Within r²SCAN+U, Bi₂Co₂O₇ (Fd3̄m, cubic) is found to have an electrons per atom (filled shells, O 2p) of 4.9 and a band centre from the Fermi level (filled shells, O 2p) of -3.51 eV.
Sr2Cu3ZnSb4 (P-4m2) was studied in r²SCAN, where its electrons per atom (filled shells, Cu 3d) equals 9.8, its band centre from the Fermi level (filled shells, Cu 3d) equals -3.31 eV, its electrons per atom (filled shells, Zn 3d) equals 10, its band centre from the Fermi level (filled shells, Zn 3d) equals -8.12 eV, its electrons per atom (filled shells, Sb 5s) equals 1.8 and its band centre from the Fermi level (filled shells, Sb 5s) equals -9.85 eV.
Within r²SCAN, Hf2NiIr5 (Pbam) is found to have an electrons per atom (filled shells, Hf 5d) of 3.1, a band centre from the Fermi level (filled shells, Hf 5d) of -3.30 eV, an electrons per atom (filled shells, Ni 3d) of 8.8, a band centre from the Fermi level (filled shells, Ni 3d) of -1.82 eV, an electrons per atom (filled shells, Ir 5d) of 7.9 and a band centre from the Fermi level (filled shells, Ir 5d) of -3.07 eV.
NbWMo₂ (P4/mmm, tetragonal) was studied in r²SCAN, where its electrons per atom (filled shells, Nb 4d) equals 4.2, its band centre from the Fermi level (filled shells, Nb 4d) equals -2.49 eV, its electrons per atom (filled shells, W 5d) equals 4.8, its band centre from the Fermi level (filled shells, W 5d) equals -2.69 eV, its electrons per atom (filled shells, Mo 4d) equals 5.2 and its band centre from the Fermi level (filled shells, Mo 4d) equals -2.51 eV.
Hf₂ON₂ (P1, triclinic) was studied in r²SCAN, where its electrons per atom (filled shells, Hf 5d) equals 1.9, its band centre from the valence band top (filled shells, Hf 5d) equals -3.43 eV, its electrons per atom (filled shells, O 2p) equals 5.0, its band centre from the valence band top (filled shells, O 2p) equals -4.20 eV, its electrons per atom (filled shells, N 2p) equals 4.2 and its band centre from the valence band top (filled shells, N 2p) equals -2.27 eV.
Within r²SCAN, Cs₄(HSeO₄)(HSO₄)₃ (P1, triclinic) is found to have an electrons per atom (filled shells, Cs 5p) of 6.0, a band centre from the valence band top (filled shells, Cs 5p) of -5.53 eV, an electrons per atom (filled shells, H 1s) of 0.4, a band centre from the valence band top (filled shells, H 1s) of -7.98 eV, an electrons per atom (filled shells, Se 4p) of 1.5 and a band centre from the valence band top (filled shells, Se 4p) of -5.35 eV.
Within r²SCAN+U, Mg₁₄NiCoO₁₆ (Pmmm, orthorhombic) is found to have an electrons per atom (filled shells, Ni 3d) of 8.2, a band centre from the valence band top (filled shells, Ni 3d) of -2.78 eV, an electrons per atom (filled shells, Co 3d) of 7.2, a band centre from the valence band top (filled shells, Co 3d) of -2.40 eV, an electrons per atom (filled shells, O 2p) of 5.5 and a band centre from the valence band top (filled shells, O 2p) of -2.78 eV.
Within r²SCAN, LaMgPd₂Ga (I4̄m2, tetragonal) is found to have an electrons per atom (filled shells, La 5d) of 2.0, a band centre from the Fermi level (filled shells, La 5d) of -2.38 eV, an electrons per atom (filled shells, La 4f) of 0.2, a band centre from the Fermi level (filled shells, La 4f) of -2.00 eV, an electrons per atom (filled shells, Pd 4d) of 9.4 and a band centre from the Fermi level (filled shells, Pd 4d) of -3.45 eV.
Within r²SCAN, YAu₂Ge (Cmcm, orthorhombic) is found to have an electrons per atom (filled shells, Ge 4p) of 3.3 and a band centre from the Fermi level (filled shells, Ge 4p) of -3.40 eV.
Sr₂Mn(BO₃)₂ (R3̄m, rhombohedral) was studied in r²SCAN+U, where its electrons per atom (filled shells, Mn 3d) equals 5.2, its band centre from the valence band top (filled shells, Mn 3d) equals -2.28 eV, its electrons per atom (filled shells, B 2p) equals 1.0, its band centre from the valence band top (filled shells, B 2p) equals -5.75 eV, its electrons per atom (filled shells, O 2p) equals 5.1 and its band centre from the valence band top (filled shells, O 2p) equals -4.03 eV.
SrSn₅Se₆ (C2/m, monoclinic) was studied in r²SCAN+rVV10, where its electrons per atom (filled shells, Sn 5s) equals 1.9, its band centre from the valence band top (filled shells, Sn 5s) equals -6.24 eV, its electrons per atom (filled shells, Sn 5p) equals 1.7, its electrons per atom (filled shells, Se 4p) equals 4.7 and its band centre from the valence band top (filled shells, Se 4p) equals -3.27 eV.
Within r²SCAN, Ba₃CaTe₂O₉ (P3̄m1, trigonal) is found to have an electrons per atom (filled shells, Ba 5p) of 5.9, a band centre from the Fermi level (filled shells, Ba 5p) of -13.45 eV, an electrons per atom (filled shells, Te 5s) of 1.1, a band centre from the Fermi level (filled shells, Te 5s) of -9.86 eV, an electrons per atom (filled shells, Te 5p) of 1.5 and a band centre from the Fermi level (filled shells, Te 5p) of -7.10 eV.
C₁₆H₁₂CoO₆ (P2₁/c, monoclinic) was studied in r²SCAN+rVV10, where its electrons per atom (filled shells, O 2p) equals 4.5 and its band centre from the valence band top (filled shells, O 2p) equals -5.12 eV.
PdAuAl (P6̄2m, hexagonal) was studied in r²SCAN, where its electrons per atom (filled shells, Pd 4d) equals 9.4, its band centre from the Fermi level (filled shells, Pd 4d) equals -3.45 eV, its electrons per atom (filled shells, Au 5d) equals 9.6, its band centre from the Fermi level (filled shells, Au 5d) equals -5.22 eV, its electrons per atom (filled shells, Al 3p) equals 2.3 and its band centre from the Fermi level (filled shells, Al 3p) equals -4.23 eV.
Within r²SCAN, YSnF7 (P21) is found to have an electrons per atom (filled shells, F 2p) of 5.6 and a band centre from the valence band top (filled shells, F 2p) of -1.65 eV.
Within r²SCAN, RuIr₂Te₆ (C2/m, monoclinic) is found to have an electrons per atom (filled shells, Ru 4d) of 7.5, a band centre from the Fermi level (filled shells, Ru 4d) of -2.36 eV, an electrons per atom (filled shells, Ir 5d) of 8.0, a band centre from the Fermi level (filled shells, Ir 5d) of -3.03 eV, an electrons per atom (filled shells, Te 5s) of 1.8 and a band centre from the Fermi level (filled shells, Te 5s) of -11.96 eV.
Within r²SCAN, Sc3Pd4Al2 (P-3m1) is found to have an electrons per atom (filled shells, Sc 3d) of 1.8, a band centre from the Fermi level (filled shells, Sc 3d) of -2.35 eV, an electrons per atom (filled shells, Pd 4d) of 9.3, a band centre from the Fermi level (filled shells, Pd 4d) of -3.73 eV, an electrons per atom (filled shells, Al 3p) of 2.5 and a band centre from the Fermi level (filled shells, Al 3p) of -2.88 eV.
C12H21F2NO3S (P21) was studied in r²SCAN+rVV10, where its electrons per atom (filled shells, C 2p) equals 2.8, its band centre from the valence band top (filled shells, C 2p) equals -4.71 eV, its electrons per atom (filled shells, H 1s) equals 0.7, its band centre from the valence band top (filled shells, H 1s) equals -4.82 eV, its electrons per atom (filled shells, O 2p) equals 4.6 and its band centre from the valence band top (filled shells, O 2p) equals -3.37 eV.
FeIr₅Al₆ (Cmmm, orthorhombic) was studied in r²SCAN, where its electrons per atom (filled shells, Fe 3d) equals 7.2, its band centre from the Fermi level (filled shells, Fe 3d) equals -1.42 eV, its electrons per atom (filled shells, Ir 5d) equals 8.2, its band centre from the Fermi level (filled shells, Ir 5d) equals -3.72 eV, its electrons per atom (filled shells, Al 3p) equals 2.2 and its band centre from the Fermi level (filled shells, Al 3p) equals -5.03 eV.
C₁₂H₁₀CdN₂O₄ (I4₁22, tetragonal) was studied in r²SCAN+rVV10, where its electrons per atom (filled shells, C 2p) equals 2.7, its band centre from the valence band top (filled shells, C 2p) equals -5.10 eV, its electrons per atom (filled shells, O 2p) equals 4.8 and its band centre from the valence band top (filled shells, O 2p) equals -2.88 eV.
Within r²SCAN+rVV10, Rb₃Sc₂Cl₉ (R3̄c, rhombohedral) is found to have an electrons per atom (filled shells, Rb 4p) of 6.0, a band centre from the valence band top (filled shells, Rb 4p) of -8.56 eV, an electrons per atom (filled shells, Sc 3d) of 1.5, an electrons per atom (filled shells, Cl 3p) of 5.5 and a band centre from the valence band top (filled shells, Cl 3p) of -1.33 eV.
Zr₄TaIn₃ (I4/mmm, tetragonal) was studied in r²SCAN, where its electrons per atom (filled shells, In 5p) equals 2.3 and its band centre from the Fermi level (filled shells, In 5p) equals -2.47 eV.
Gd₂VO₄(AsO₄) (I4̄m2, tetragonal) was studied in r²SCAN, where its electrons per atom (filled shells, Gd 5d) equals 1.1, its band centre from the valence band top (filled shells, Gd 5d) equals -2.51 eV, its electrons per atom (filled shells, Gd 4f) equals 7.1, its band centre from the valence band top (filled shells, Gd 4f) equals -1.86 eV, its electrons per atom (filled shells, V 3d) equals 2.9 and its band centre from the valence band top (filled shells, V 3d) equals -2.93 eV.
C₁₂H₂₄Cl₂CuMn₂N₄O₈ (P1̄, triclinic) was studied in r²SCAN+rVV10, where its electrons per atom (filled shells, Cl 3p) equals 5.7 and its band centre from the valence band top (filled shells, Cl 3p) equals -3.24 eV.
Mn6Si2B (P-62m) was studied in r²SCAN, where its electrons per atom (filled shells, Mn 3d) equals 5.8, its band centre from the Fermi level (filled shells, Mn 3d) equals -2.23 eV, its electrons per atom (filled shells, Si 3p) equals 3.2, its band centre from the Fermi level (filled shells, Si 3p) equals -3.99 eV, its electrons per atom (filled shells, B 2p) equals 2.9 and its band centre from the Fermi level (filled shells, B 2p) equals -3.60 eV.
Ca₂CoSbO₆ (P2₁/c, monoclinic) was studied in r²SCAN+U, where its electrons per atom (filled shells, O 2p) equals 5.2 and its band centre from the valence band top (filled shells, O 2p) equals -2.13 eV.
Hf₄InAsN₂ (P6̄m2, hexagonal) was studied in r²SCAN, where its electrons per atom (filled shells, Hf 5d) equals 2.8, its band centre from the Fermi level (filled shells, Hf 5d) equals -3.40 eV, its electrons per atom (filled shells, In 5s) equals 1.1, its band centre from the Fermi level (filled shells, In 5s) equals -6.05 eV, its electrons per atom (filled shells, In 5p) equals 2.2 and its band centre from the Fermi level (filled shells, In 5p) equals -3.13 eV.
Within r²SCAN+rVV10, Ca₄BiI₅ (C2/m, monoclinic) is found to have an electrons per atom (filled shells, Bi 6s) of 1.8, a band centre from the valence band top (filled shells, Bi 6s) of -9.76 eV, an electrons per atom (filled shells, Bi 6p) of 5.1, a band centre from the valence band top (filled shells, Bi 6p) of -1.00 eV, an electrons per atom (filled shells, I 5p) of 5.7 and a band centre from the valence band top (filled shells, I 5p) of -3.44 eV.
LiNiN (Pmc2₁, orthorhombic) was studied in r²SCAN, where its electrons per atom (filled shells, Ni 3d) equals 8.4, its band centre from the valence band top (filled shells, Ni 3d) equals -2.07 eV, its electrons per atom (filled shells, N 2p) equals 4.4 and its band centre from the valence band top (filled shells, N 2p) equals -3.29 eV.
Within r²SCAN, CoBiAs (P2₁/c, monoclinic) is found to have an electrons per atom (filled shells, Co 3d) of 8.0, a band centre from the Fermi level (filled shells, Co 3d) of -1.86 eV, an electrons per atom (filled shells, Bi 6s) of 1.8, a band centre from the Fermi level (filled shells, Bi 6s) of -11.04 eV, an electrons per atom (filled shells, Bi 6p) of 3.1 and a band centre from the Fermi level (filled shells, Bi 6p) of -3.22 eV.
C6H18F4GeP2 (P21/c) was studied in r²SCAN+rVV10, where its electrons per atom (filled shells, P 3p) equals 2.6, its band centre from the valence band top (filled shells, P 3p) equals -3.27 eV, its electrons per atom (filled shells, H 1s) equals 0.7, its band centre from the valence band top (filled shells, H 1s) equals -4.89 eV, its electrons per atom (filled shells, F 2p) equals 5.6 and its band centre from the valence band top (filled shells, F 2p) equals -2.42 eV.
RbTlSiSe₂S (C2/m, monoclinic) was studied in r²SCAN+rVV10, where its electrons per atom (filled shells, Se 4p) equals 4.7, its band centre from the valence band top (filled shells, Se 4p) equals -1.69 eV, its electrons per atom (filled shells, S 3p) equals 4.7 and its band centre from the valence band top (filled shells, S 3p) equals -3.14 eV.